Simulation summary

PBEsol predicts that monoclinic Ni2NbPO7 in Cm, No. 8 (remark: not the ground state) has a reciprocal of the direction-averaged inverse hole effective mass of 4.249 m₀, a shear modulus (VRH average) of 43.97 GPa, an E_Hill of 118.3 GPa, a largest atomic spin magnetic moment of 1.577 μ_B, an isotropic Poisson ratio (VRH) of 0.345 and an aggregate compressional wave velocity VP of 6.360 km/s.

rev-vdW-DF2 gives monoclinic SnPt2Se6 in C2/m, No. 12 (remark: doubtful: the gap is so narrow that the bands may be inverted) a reciprocal of the direction-averaged inverse hole effective mass of 0.348 m₀.

LDA gives monoclinic C14H24Ge2 in C2/m, No. 12 (remark: doubtful) a reciprocal of the direction-averaged inverse hole effective mass of 7.332 m₀.

r2SCAN predicts that NaLiS in F-43m (remark: doubtful) has a reciprocal of the direction-averaged inverse hole effective mass of 0.965 m₀.

r2SCAN+rVV10 gives triclinic CuGeF6 in P-1, No. 2 (remark: doubtful) a reciprocal of the direction-averaged inverse hole effective mass of 5.625 m₀.

r2SCAN+D3(BJ) gives monoclinic Be2Ge2PAs3 in C2, No. 5 a reciprocal of the direction-averaged inverse hole effective mass of 0.207 m₀.

LDA predicts that wurtzite ZnTe in P63mc, No. 186 has a reciprocal of the direction-averaged inverse hole effective mass of 0.228 m₀. Experiment gives ZnTe (zinc blende, F-43m) a hole mass of 0.6 m_e (single value).

SCAN predicts that tetragonal ZrSi5C6 in P-4m2, No. 115 has a reciprocal of the direction-averaged inverse hole effective mass of 0.612 m₀.

TASK gives monoclinic CsMgAuSeS in C2/m, No. 12 (remark: doubtful) a reciprocal of the direction-averaged inverse hole effective mass of 0.608 m₀.

AM05 predicts that monoclinic K2LiBP2 in C2/m, No. 12 has a reciprocal of the direction-averaged inverse hole effective mass of 0.840 m₀.

LDA predicts that trigonal AlInSi2S6 in P312, No. 149 has a reciprocal of the direction-averaged inverse hole effective mass of 1.689 m₀.

PBEsol predicts that CsKAu2Cl8 in C2 (1 + 1 superlattice) (remark: doubtful) has a reciprocal of the direction-averaged inverse hole effective mass of 3.384 m₀.

LDA gives rhombohedral Al4P3As in R3m, No. 160 (on the lattice of Ga4P3As) a reciprocal of the direction-averaged inverse hole effective mass of 0.341 m₀.

PBEsol gives In6AlGaP8 in Amm2 a reciprocal of the direction-averaged inverse hole effective mass of 0.172 m₀.

r2SCAN gives Al3GaGeSb2Te in Cm a reciprocal of the direction-averaged inverse hole effective mass of 0.200 m₀, a maximum phonon frequency at Γ (simulation cell) of 357.3 cm⁻¹ and an enthalpy of mixing ΔH_mix from the I-42m end members Ga4GeSb2Te and Al4GeSb2Te of 1.450 meV/atom.

r2SCAN predicts that tetragonal CuAl3As2Se2 in P-4m2, No. 115 has a reciprocal of the direction-averaged inverse hole effective mass of 0.498 m₀, a shear modulus (VRH average) of 37.53 GPa, an E_Hill of 96.39 GPa, a C11 of 137.7 GPa and a C12 of 31.02 GPa.